First-principles data

When B₂O₆Pb₃ (C2/m) is calculated with r2SCAN+rVV10, the volume is 15 Å³ per atom. When CoMn₂N₂ (I4/mmm) is calculated with r²SCAN, the largest spin moment within a sphere is 3.37 μB. We ran r²SCAN on CaAg3Au (I4mm) and found that its field gradient Vzz (Ca) is 2.30 ×10²¹ V/m², its field gradient's asymmetry (Ca) is 0.00, its quadrupole coupling size (Ca) is 2.27 MHz and its highest NQR line (Ca) is 0.486 MHz. When BIn₂Ir₄Mg₂ (I4/mmm) is calculated with r²SCAN, the volume is 15 Å³ per atom. We ran r²SCAN on Mg₅Pd₂Zn (Pbam) and found that its mean Bader charge (Mg) is 1.50 e, its mean Bader charge (Pd) is -2.74 e and its mean Bader charge (Zn) is -2.00 e. We ran r2SCAN+U on Ba2FeTeO6 (C2/m) and found that its electron effective mass is 0.59 electron masses. When a P-on-In antisite defect complexed with Si on the In site (P_{In}–Si_{In}) in zinc-blende indium(III) phosphide (F4̄3m) is calculated with r²SCAN, the transition level above valence band (+3/+2) is 0.04 eV and the transition level above valence band (+2/+1) is 0.30 eV. When BaSn3 (P63/mmc) is calculated with Eliashberg theory (on r2SCAN's linear response, with PBEsol's spin-orbit correction), the Sommerfeld coefficient γ in r2SCAN, with any correction for spin-orbit coupling is 5.86 mJ/(mol K²), the superconducting temperature by anisotropic Eliashberg theory in r2SCAN, with any correction for spin-orbit coupling is 2.4 K, the electron-phonon coupling λ is 0.73, the superconducting temperature by isotropic Eliashberg theory is 2.3 K, the spread of the superconducting gap over the Fermi surface in r2SCAN, with any correction for spin-orbit coupling is 52 % and the London penetration depth without defects in r2SCAN, with any correction for spin-orbit coupling is 53 nm. We ran r2SCAN+U on O₁₂V₅ (C2) and found that its magnetic moment is 0.0 μB per atom. We ran r²SCAN on YPd3 (I4/mmm) and found that its nearest neighbours (Pd–Pd) is 2.89 Å and its nearest neighbours (Y–Pd) is 2.89 Å. We ran r²SCAN on TaO2 (I41/a) and found that its elastic constant (C16) is -6.2 GPa. When Hf₂Si/diamond (001) is calculated with r²SCAN, the interface energy is 3.40 J/m². When Cd₂STe₄Zn₃ (R3m) is calculated with Stillinger-Weber (force field), the elastic constant C44 is 21.12 GPa, the Poisson's ratio (Hill average) is 0.321, the longitudinal speed of sound in a polycrystal is 3.784 km/s, the transverse speed of sound in a polycrystal is 1.942 km/s and the elastic Debye temperature is 212.2 K. We ran r2SCAN+rVV10 on R-3 Mo3Te4(10-11) on C2/c Ta2O5(111) and found that its shortest distance across is 2.23 Å and its interface dipole is -0.16 eV. When RhGeS (P21) is calculated with r²SCAN, the static dielectric constant is 28. When Br₂Cl₄Rb₂Sn (I4/mmm) is calculated with HSE, the calculated least direct gap is 3.07 eV, the calculated band gap with spin-orbit coupling is 2.96 eV and the calculated least direct gap with spin-orbit coupling is 2.96 eV.